formula & symmetry & functional & result \\
\hline
trigonal ZnCu2Y3 & P-3m1 & r²SCAN & interband contribution to ε_2 at 3 eV 8.3; interband contribution to ε_2 at 5 eV 7.2 \\
hexagonal In3IrRhZr3 & P-6 & r²SCAN & interband contribution to ε_2 at 3 eV 16; interband contribution to ε_2 at 5 eV 10 \\
cubic BiAg4Sr & F-43m & r²SCAN & interband contribution to ε_2 at 3 eV 13; interband contribution to ε_2 at 5 eV 3.6 \\
monoclinic Ag5Pt3 & C2/m & r²SCAN & interband contribution to ε_2 at 3 eV 8.4; interband contribution to ε_2 at 5 eV 4.7 \\
hexagonal Bi3Zr5P & P6_3/mcm & r²SCAN & interband contribution to ε_2 at 0.5 eV 57; interband contribution to ε_2 at 0.75 eV 40; interband contribution to ε_2 at 1 eV 35; interband contribution to ε_2 at 1.25 eV 38; interband contribution to ε_2 at 1.5 eV 31; interband contribution to ε_2 at 2 eV 21 \\
NbMoAl6 & P4/mmm & r²SCAN & interband contribution to ε_2 at 0.5 eV 24; interband contribution to ε_2 at 0.75 eV 23; interband contribution to ε_2 at 1 eV 15; interband contribution to ε_2 at 1.25 eV 10; interband contribution to ε_2 at 1.5 eV 11; interband contribution to ε_2 at 2 eV 26 \\
hexagonal Bi2WHf6 & P-62m & r²SCAN & interband contribution to ε_2 at 3 eV 16; interband contribution to ε_2 at 5 eV 13 \\
Mo3RuBe8 & P3m1 & r²SCAN & interband contribution to ε_2 at 3 eV 20; interband contribution to ε_2 at 5 eV 8.5 \\
hexagonal In6MgCa & P-6m2 & r²SCAN & interband contribution to ε_2 at 0.5 eV 167; interband contribution to ε_2 at 0.75 eV 104; interband contribution to ε_2 at 1 eV 69; interband contribution to ε_2 at 1.25 eV 53; interband contribution to ε_2 at 1.5 eV 30; interband contribution to ε_2 at 2 eV 15 \\
tetragonal Al3ZnAg4La2 & P-4m2 & r²SCAN & interband contribution to ε_2 at 0.5 eV 85; interband contribution to ε_2 at 0.75 eV 43; interband contribution to ε_2 at 1 eV 29; interband contribution to ε_2 at 1.25 eV 20; interband contribution to ε_2 at 1.5 eV 16; interband contribution to ε_2 at 2 eV 15 \\
orthorhombic GaTlGeTe3 & Cmcm & r2SCAN+rVV10 & interband contribution to ε_2 at 0.5 eV 0.06; interband contribution to ε_2 at 0.75 eV 2.9; interband contribution to ε_2 at 1 eV 5.6; interband contribution to ε_2 at 1.25 eV 3.8; interband contribution to ε_2 at 1.5 eV 4.6; interband contribution to ε_2 at 2 eV 18 \\
YCo2RuC & P4/mmm & r²SCAN & interband contribution to ε_2 at 0.5 eV 32; interband contribution to ε_2 at 0.75 eV 23; interband contribution to ε_2 at 1 eV 23; interband contribution to ε_2 at 1.25 eV 25; interband contribution to ε_2 at 1.5 eV 24; interband contribution to ε_2 at 2 eV 21 \\